First-principles data

iron orthoniobate in C2/m, monoclinic; r²SCAN+U; energy above the hull (EAH) 0.0 meV atom⁻¹; theoretical density 4.60 g/cm^3
K<sub>2</sub>CaUSe<sub>4</sub> in P2/m, monoclinic; r²SCAN+rVV10; energy above the hull (EAH) 0.0 meV atom⁻¹; atomization energy per atom 4.40 eV/atom; theoretical density 4.74 g/cm^3
Rb2HfSi3O9 in P63/m; r2SCAN; energy above the hull (EAH) 0.0 meV atom⁻¹; atomization energy per atom 6.25 eV/atom; theoretical density 4.36 g/cm^3; DFT+SOC formation energy -3.088 eV/atom
K<sub>4</sub>HCl<sub>3</sub> in Cmmm, orthorhombic; r²SCAN+rVV10; energy above the hull (EAH) 15 meV atom⁻¹; atomization energy per atom 3.02 eV/atom; theoretical density 1.90 g/cm^3
skutterudite IrP3 in Im-3; r2SCAN; energy above the hull (EAH) 0.0 meV atom⁻¹; atomization energy per atom 5.07 eV/atom; theoretical density 7.28 g/cm^3; DFT+SOC formation energy -0.740 eV/atom; vs experiment: density = 7.36 g/cm³ (skutterudite, 298 K, X-ray density)
SrAu<sub>2</sub>F<sub>8</sub> in I-4, tetragonal; r2SCAN; energy above the hull (EAH) 0.0 meV atom⁻¹; atomization energy per atom 3.51 eV/atom; theoretical density 6.30 g/cm^3; DFT+SOC formation energy -2.106 eV/atom
KInSbH in R3m, rhombohedral; r²SCAN+rVV10; energy above the hull (EAH) 24 meV atom⁻¹; atomization energy per atom 2.54 eV/atom; theoretical density 4.01 g/cm^3; DFT+SOC formation energy -0.367 eV/atom
MnFe(BO3)2 in P-1; r²SCAN+U; energy above the hull (EAH) 10 meV atom⁻¹; theoretical density 4.20 g/cm^3
Ca4PCl5 in C2/m; r²SCAN+rVV10; energy above the hull (EAH) 19 meV atom⁻¹; atomization energy per atom 4.38 eV/atom; theoretical density 2.29 g/cm^3
K<sub>3</sub>NaTe<sub>2</sub> in Ibam, orthorhombic; r²SCAN+rVV10; energy above the hull (EAH) 38 meV atom⁻¹; atomization energy per atom 2.65 eV/atom; theoretical density 2.90 g/cm^3; DFT+SOC formation energy -1.163 eV/atom
YAg2O4 in C2/c; r2SCAN; energy above the hull (EAH) 0.0 meV atom⁻¹; atomization energy per atom 4.54 eV/atom; theoretical density 6.96 g/cm^3
C<sub>36</sub>H<sub>16</sub>N<sub>4</sub>O<sub>2</sub> in P-1, triclinic; r²SCAN+rVV10; energy above the hull (EAH) 182 meV atom⁻¹; atomization energy per atom 5.89 eV/atom; theoretical density 1.66 g/cm^3
Na<sub>2</sub>Se·5H<sub>2</sub>O in Cmcm, orthorhombic; r²SCAN+rVV10; energy above the hull (EAH) 0.0 meV atom⁻¹; atomization energy per atom 3.49 eV/atom; theoretical density 1.99 g/cm^3
AgRuTeO<sub>6</sub> in P-31c, trigonal; r2SCAN; energy above the hull (EAH) 0.0 meV atom⁻¹; atomization energy per atom 4.06 eV/atom; theoretical density 6.15 g/cm^3; DFT+SOC formation energy -0.887 eV/atom
CsRe(PO<sub>4</sub>)<sub>2</sub> in P-3, trigonal; r2SCAN; energy above the hull (EAH) 20 meV atom⁻¹; atomization energy per atom 5.31 eV/atom; theoretical density 4.45 g/cm^3; DFT+SOC formation energy -2.167 eV/atom
LaAmI<sub>4</sub> in C2/c, monoclinic; r²SCAN+rVV10; energy above the hull (EAH) 0.0 meV atom⁻¹; atomization energy per atom 3.75 eV/atom; theoretical density 6.50 g/cm^3; DFT+SOC formation energy -1.584 eV/atom